Simulation summary

DFT (PBE) predicts that LaGa2H (P3m1) (element: H) has an energy above hull after full H removal of -67 meV/atom.